InGa4Al3Sb8 [R3m] by GGA-PBEsol => volume of the unit cell (hexagonal axes) 1420 Å³, number of atoms in the cell 48